First-principles data

Task: estimate the r2SCAN+U result for CrTiO4 in P21/c.
Answer: ρ × λ (worst axis) 656 ×10⁻¹⁶ Ω m² and spin polarization of the current 100 %

Task: estimate the r²SCAN result for La3CoSn3 in C2/m.
Answer: ρ × λ (worst axis) 122 ×10⁻¹⁶ Ω m²

Q: What does r²SCAN give for ZrCo2B2 in I4/mmm?
A: The ρ × λ (worst axis) is 13.0 ×10⁻¹⁶ Ω m².

Task: estimate the r²SCAN result for BaNi5InP2 in P4/mmm.
Answer: ρ × λ (worst axis) 38.5 ×10⁻¹⁶ Ω m²

Task: estimate the r²SCAN result for ordered SrMg0.8Zn0.2 in P4/mmm.
Answer: ρ × λ (worst axis) 17.2 ×10⁻¹⁶ Ω m²

Q: What does r²SCAN give for Ti4Ir3Zn in Fmmm?
A: The ρ × λ (worst axis) is 16.5 ×10⁻¹⁶ Ω m².

Task: estimate the r²SCAN result for Au5Ga2Sb2 in P-1.
Answer: ρ × λ (worst axis) 17.2 ×10⁻¹⁶ Ω m²

Task: estimate the r²SCAN result for CaPtRhO6 in P-31c.
Answer: ρ × λ (worst axis) 167 ×10⁻¹⁶ Ω m² and spin polarization of the current -100 %

Q: What does r²SCAN give for La2PdZn3 in Fmmm?
A: The ρ × λ (worst axis) is 18.1 ×10⁻¹⁶ Ω m².

Q: What does r²SCAN give for La2NiAgZn in P21/m?
A: The ρ × λ (worst axis) is 29.4 ×10⁻¹⁶ Ω m².

Task: estimate the r²SCAN result for MgNiCu2 in I4/mmm.
Answer: ρ × λ (worst axis) 9.54 ×10⁻¹⁶ Ω m²

Task: estimate the r²SCAN result for Mg5AgIn8 in I-4.
Answer: ρ × λ (worst axis) 20.9 ×10⁻¹⁶ Ω m²